Simulation summary

When La₃Au₄Al₄ in Immm, No. 71 is calculated with r2SCAN, the cell volume is 478.9 Å³ and the number of formula units Z is 2.

We ran PBE on Er₂Fe₁₁Ni₆ in R3̄m, No. 166 and found that its cell volume (hexagonal axes, Z = 3) is 739.3 Å³.

We ran r2SCAN+U on NiPtCr₂O₆ in R3, No. 146 and found that its conventional cell volume (hexagonal axes, Z = 3) is 303.6 Å³.

When InGaO₃ in Ibca, No. 73 is calculated with r2SCAN, the unit-cell volume (Z = 16) is 918.4 Å³.